Calculated properties

compound & symmetry & functional & remark & result \\
\hline
DyPdBi & No. 216 & r2SCAN & - & elastic constant C$_{11}$ 142 GPa; elastic constant C$_{12}$ 61.9 GPa; elastic constant C$_{44}$ 44.6 GPa \\
La$_{3}$Ga$_{2}$AlO$_{9}$ & No. 164 & r2SCAN & - & elastic constant C$_{11}$ 376 GPa; elastic constant C$_{12}$ 123 GPa; elastic constant C$_{13}$ 113 GPa; elastic constant C$_{33}$ 384 GPa; elastic constant C$_{44}$ 116 GPa; elastic constant C$_{14}$ 12.4 GPa \\
AgC$_{5}$O$_{3}$NH$_{4}$S & No. 5 & r2SCAN+rVV10 & - & elastic constant C$_{11}$ 97.8 GPa; elastic constant C$_{12}$ 31.5 GPa; elastic constant C$_{13}$ 32.8 GPa; elastic constant C$_{22}$ 33.0 GPa; elastic constant C$_{23}$ 24.3 GPa; elastic constant C$_{33}$ 31.6 GPa \\
SrBi$_{2}$B$_{4}$O$_{10}$ & No. 2 & r2SCAN & - & elastic constant C$_{45}$ -2.0 GPa; elastic constant C$_{46}$ -10.5 GPa; elastic constant C$_{56}$ 0.0 GPa \\
InV(PO4)2 & C2/m & r2SCAN+U & - & elastic constant C$_{44}$ 63.5 GPa; elastic constant C$_{55}$ 78.6 GPa; elastic constant C$_{66}$ 55.0 GPa; elastic constant C$_{15}$ 12.2 GPa; elastic constant C$_{25}$ 9.8 GPa; elastic constant C$_{35}$ 3.9 GPa \\
La2IrAuGa & P21/m & r2SCAN & - & elastic constant C$_{11}$ 73.6 GPa; elastic constant C$_{12}$ 67.0 GPa; elastic constant C$_{13}$ 56.0 GPa; elastic constant C$_{22}$ 108 GPa; elastic constant C$_{23}$ 60.2 GPa; elastic constant C$_{33}$ 74.4 GPa \\
Ni$_{3}$VSeS$_{3}$ & No. 160 & r2SCAN & - & elastic constant C$_{11}$ 79.5 GPa; elastic constant C$_{12}$ 27.9 GPa; elastic constant C$_{13}$ 41.4 GPa; elastic constant C$_{33}$ 78.2 GPa; elastic constant C$_{44}$ 33.7 GPa; elastic constant C$_{14}$ 9.8 GPa \\
CsCuS$_{6}$ & No. 2 & r2SCAN+rVV10 & - & elastic constant C$_{44}$ 11.1 GPa; elastic constant C$_{55}$ 6.5 GPa; elastic constant C$_{66}$ 7.8 GPa; elastic constant C$_{14}$ 1.4 GPa; elastic constant C$_{15}$ -2.7 GPa; elastic constant C$_{16}$ -0.9 GPa \\
Ca2Co2Rh3B4 & Fmmm & r2SCAN & - & elastic constant C$_{44}$ 84.9 GPa; elastic constant C$_{55}$ 101 GPa; elastic constant C$_{66}$ 85.2 GPa \\
monoclinic copper difluoride & No. 14 & r2SCAN & - & elastic constant C$_{46}$ -8.7 GPa \\
CdBeSe$_{2}$ & No. 122 & r2SCAN & - & elastic constant C$_{11}$ 96.8 GPa; elastic constant C$_{12}$ 51.7 GPa; elastic constant C$_{13}$ 50.6 GPa; elastic constant C$_{33}$ 78.8 GPa; elastic constant C$_{44}$ 39.5 GPa; elastic constant C$_{66}$ 39.3 GPa \\
Nb$_{2}$CuSi$_{2}$ & No. 71 & r2SCAN & - & elastic constant C$_{11}$ 302 GPa; elastic constant C$_{12}$ 150 GPa; elastic constant C$_{13}$ 126 GPa; elastic constant C$_{22}$ 299 GPa; elastic constant C$_{23}$ 123 GPa; elastic constant C$_{33}$ 384 GPa \\
NaMnVO$_{4}$ & No. 62 & r2SCAN+U & - & elastic constant C$_{44}$ 20.3 GPa; elastic constant C$_{55}$ 46.2 GPa; elastic constant C$_{66}$ 34.6 GPa \\
CaRhGa$_{3}$ & No. 107 & r2SCAN & - & elastic constant C$_{11}$ 109 GPa; elastic constant C$_{12}$ 42.7 GPa; elastic constant C$_{13}$ 73.8 GPa; elastic constant C$_{33}$ 132 GPa; elastic constant C$_{44}$ 27.2 GPa; elastic constant C$_{66}$ 22.0 GPa \\
Y3Pd3Zn8 & Immm & r2SCAN & - & elastic constant C$_{44}$ 28.1 GPa; elastic constant C$_{55}$ 55.0 GPa; elastic constant C$_{66}$ 52.8 GPa \\
Ag$_{6}$AuZn$_{2}$ & No. 12 & r2SCAN & - & elastic constant C$_{11}$ 135 GPa; elastic constant C$_{12}$ 93.3 GPa; elastic constant C$_{13}$ 85.1 GPa; elastic constant C$_{22}$ 148 GPa; elastic constant C$_{23}$ 97.7 GPa; elastic constant C$_{33}$ 126 GPa \\
MnGa$_{2}$AlS$_{6}$ & No. 15 & r2SCAN & - & elastic constant C$_{44}$ 48.5 GPa; elastic constant C$_{55}$ 42.4 GPa; elastic constant C$_{66}$ 29.9 GPa; elastic constant C$_{15}$ 0.8 GPa; elastic constant C$_{25}$ 12.4 GPa; elastic constant C$_{35}$ -16.1 GPa \\
CaScZrPt$_{2}$ & No. 119 & r2SCAN & - & elastic constant C$_{11}$ 137 GPa; elastic constant C$_{12}$ 83.2 GPa; elastic constant C$_{13}$ 86.7 GPa; elastic constant C$_{33}$ 143 GPa; elastic constant C$_{44}$ 24.2 GPa; elastic constant C$_{66}$ 45.8 GPa \\
FeAsSe & No. 4 & r2SCAN & - & elastic constant C$_{44}$ 106 GPa; elastic constant C$_{55}$ 94.1 GPa; elastic constant C$_{66}$ 118 GPa; elastic constant C$_{15}$ 5.5 GPa; elastic constant C$_{25}$ -10.4 GPa; elastic constant C$_{35}$ -29.0 GPa \\
C$_{20}$H$_{25}$NO$_{5}$ & No. 1 & r2SCAN+rVV10 & - & elastic constant C$_{44}$ 7.3 GPa; elastic constant C$_{55}$ 3.2 GPa; elastic constant C$_{66}$ 5.0 GPa; elastic constant C$_{14}$ -0.4 GPa; elastic constant C$_{15}$ -0.3 GPa; elastic constant C$_{16}$ -0.2 GPa \\
Sc4ZnAl3 & R-3m & r2SCAN & - & elastic constant C$_{11}$ 182 GPa; elastic constant C$_{12}$ 45.7 GPa; elastic constant C$_{13}$ 18.6 GPa; elastic constant C$_{33}$ 210 GPa; elastic constant C$_{44}$ 43.1 GPa; elastic constant C$_{14}$ -37.2 GPa \\
CaSnGeO$_{5}$ & No. 15 & r2SCAN & elastically unstable & elastic constant C$_{44}$ 24.2 GPa; elastic constant C$_{55}$ 78.3 GPa; elastic constant C$_{66}$ 16.4 GPa; elastic constant C$_{15}$ 38.2 GPa; elastic constant C$_{25}$ 6.4 GPa; elastic constant C$_{35}$ -12.2 GPa \\
beta-barium dihydroxide & - & r2SCAN & - & elastic constant C$_{44}$ 18.0 GPa; elastic constant C$_{55}$ 23.6 GPa; elastic constant C$_{66}$ 23.7 GPa; elastic constant C$_{15}$ -8.8 GPa; elastic constant C$_{25}$ -1.1 GPa; elastic constant C$_{35}$ -3.5 GPa \\
LuTiGe & No. 129 & r2SCAN & - & elastic constant C$_{11}$ 155 GPa; elastic constant C$_{12}$ 87.8 GPa; elastic constant C$_{13}$ 52.6 GPa; elastic constant C$_{33}$ 200 GPa; elastic constant C$_{44}$ 65.5 GPa; elastic constant C$_{66}$ 105 GPa \\
C26H20N2O8 & P-1 & r2SCAN+rVV10 & - & elastic constant C$_{24}$ -0.2 GPa; elastic constant C$_{25}$ 5.7 GPa; elastic constant C$_{26}$ -2.9 GPa; elastic constant C$_{34}$ 2.7 GPa; elastic constant C$_{35}$ 10.4 GPa; elastic constant C$_{36}$ -1.1 GPa \\
CuCd2(PO4)2 & P-1 & r2SCAN & - & elastic constant C$_{44}$ 29.8 GPa; elastic constant C$_{55}$ 26.5 GPa; elastic constant C$_{66}$ 42.2 GPa; elastic constant C$_{14}$ -22.5 GPa; elastic constant C$_{15}$ 24.1 GPa; elastic constant C$_{16}$ -14.0 GPa \\
Ca$_{3}$SiN$_{3}$F & No. 15 & r2SCAN & - & elastic constant C$_{11}$ 171 GPa; elastic constant C$_{12}$ 41.2 GPa; elastic constant C$_{13}$ 69.8 GPa; elastic constant C$_{22}$ 190 GPa; elastic constant C$_{23}$ 37.3 GPa; elastic constant C$_{33}$ 221 GPa \\
Ta$_{2}$GaSb$_{3}$ & No. 115 & r2SCAN & - & elastic constant C$_{11}$ 207 GPa; elastic constant C$_{12}$ 90.8 GPa; elastic constant C$_{13}$ 65.5 GPa; elastic constant C$_{33}$ 297 GPa; elastic constant C$_{44}$ 79.8 GPa; elastic constant C$_{66}$ 105 GPa \\
SrRuO3 & P21/m & r2SCAN & - & elastic constant C$_{11}$ 175 GPa; elastic constant C$_{12}$ 75.7 GPa; elastic constant C$_{13}$ 97.0 GPa; elastic constant C$_{22}$ 324 GPa; elastic constant C$_{23}$ 89.0 GPa; elastic constant C$_{33}$ 241 GPa \\
C$_{6}$H$_{2}$CaO$_{4}$S & No. 57 & r2SCAN+rVV10 & - & elastic constant C$_{44}$ 6.2 GPa; elastic constant C$_{55}$ 20.0 GPa; elastic constant C$_{66}$ 14.0 GPa \\
ordered Mg$_{0.4}$Zn$_{0.6}$ & No. 64 & r2SCAN & - & elastic constant C$_{44}$ 29.2 GPa; elastic constant C$_{55}$ 64.2 GPa; elastic constant C$_{66}$ 35.9 GPa \\
Fe$_{2}$(HPO$_{3}$)F$_{2}$ & No. 62 & r2SCAN+U & - & elastic constant C$_{11}$ 142 GPa; elastic constant C$_{12}$ 51.7 GPa; elastic constant C$_{13}$ 55.8 GPa; elastic constant C$_{22}$ 171 GPa; elastic constant C$_{23}$ 50.0 GPa; elastic constant C$_{33}$ 90.4 GPa \\